First-principles data

A neutral Fe-on-Pd antisite in Fe2Pd (space group Fd-3m) (24-atom cell) was studied in rMS-RPBEl, where its density of states within about 0.4 eV of the Fermi energy equals 0.734 states/eV per atom, its DOS spin polarization near E_F equals -34.75 %, its total spin moment per cell equals 48.53 μB and its maximum site-projected spin moment equals 3.031 μB.
PdCu3 (space group I4/mmm) was studied in r2SCAN, where its CIELAB lightness L* equals 83, its a* equals 1, its b* value equals 6 and its C*_ab equals 6.
A (10-1) slab of Sr5CaTe6 (space group C2/m, no. 12) (top layer Sr5CaTe6, then Sr5CaTe6, from the bulk band edges) was studied in r²SCAN+rVV10, where its valence band maximum below the vacuum level equals 4.7 eV.
TiCoSb(110) with a PtCoO2(01-12) overlayer was studied in r²SCAN+rVV10, where its shortest interfacial contact distance equals 1.89 Å and its interface dipole equals 1.09 eV.
orthorhombic YMnO3 (space group Pnma, no. 62) was studied in r²SCAN+U, where its DOS effective mass m_d* of the conduction band equals 2.1 m0, its effective density of states for electrons at T = 300 K equals 7.7e+19 cm⁻³, its spacing of the two lowest conduction bands in the spin channel of the CBM equals 0.44 eV, its spin splitting between the conduction band edges equals 1.92 eV, its valence-band hole effective mass equals 2.6 m0 and its hole DOS mass m_dh equals 2.8 m0.
CdGa2SnSb4 (space group I-4) was studied in r²SCAN+rVV10, where its bulk elastic modulus equals 50 GPa.
Within PET-OMat-S (machine-learned potential), Ti2Co3Al (space group P4/mmm, no. 123) is found to have a Hill-averaged shear modulus G_H of 76.86 GPa, a VRH Young's modulus of 198.7 GPa, an elastic modulus C11 of 243.2 GPa, an elastic modulus C12 of 119.0 GPa, an elastic modulus C13 of 115.9 GPa and an elastic modulus C33 of 250.4 GPa.
Within CHGNet 0.3.0 (machine-learned potential), Pd2Cl5F3 (space group Cm, no. 8) (biaxial ε_∥ = -1.2%, (001) plane) is found to have a lowest zone-center optical phonon frequency (negative if imaginary) of 28.16 cm-1.
Within r²SCAN+U, Bi2MgMnO6 (space group P2_1/c, no. 14) is found to have a bulk elastic modulus of 118 GPa.
Mobile electrons in SrGaNbO5 (space group C2/c, no. 15) was studied in HSE06+SOC, where its peak relaxation-time-normalized power factor at 300 K with S at least 100 μV K⁻¹ in absolute value equals 8.7 ×10¹⁰ W/(m K² s).
Within r²SCAN+rVV10, Fe13Ge3 (space group Pm-3m, no. 221) is found to have a density of states within about 0.4 eV of the Fermi energy of 0.642 states/eV per atom, a DOS spin polarization near E_F of -43.88 % and a maximum site-projected spin moment of 2.862 μB.
ScTaB3 (space group Cmcm, no. 63) was studied in r2SCAN, where its N(E_F) with SOC equals 0.27 per eV per atom and its E_coh with spin-orbit coupling equals 6.91 eV/atom.
Within r²SCAN+rVV10, ZnNiTe (space group R3m, no. 160) is found to have a bare Drude plasma energy of 3.83 eV, a lowest bare plasma energy over all polarisations of 1.72 eV, a lowest plasmon energy of 1.33 eV, a transparency bandwidth above the plasmon resonance of 0.00 eV, a solar absorptance at zero transmittance of 52 % and a fraction of daylight transmitted by a 10-nm-thick film of 40 %.
Gd2FeCoSi2 (space group P-4m2, no. 115) was studied in r2SCAN, where its CIELAB lightness L* equals 70, its a* equals 6, its b* value equals 5 and its C*_ab equals 8.
Holes in LiAlSi (space group F-43m) was studied in r²SCAN+SOC (remark: The undoped crystal's own electrons and holes change the coefficient by 10 μV/K or more up to 10¹⁹ per cm³ at 600 K and up to 10²⁰ at 900 K, and the second set's often at heavier doping and lower temperature too. Those values hang on the gap, and on giving electrons and holes the same relaxation time. r2SCAN usually makes a gap too narrow. HSE06 gives these bands a gap of 0.47 eV), where its peak thermoelectric power factor per relaxation time at 300 K equals 17 ×10¹⁰ W/(m K² s), its peak thermoelectric power factor per relaxation time at 600 K equals 44 ×10¹⁰ W/(m K² s) and its peak thermoelectric power factor per relaxation time at 900 K equals 75 ×10¹⁰ W/(m K² s).
Interstitial H in Mg4Nb2O9 (space group P-3c1) (in the growth that favours it most) was studied in r²SCAN with HSE06 band edges, where its formation energy for E_F in the middle of the band gap equals 0.56 eV.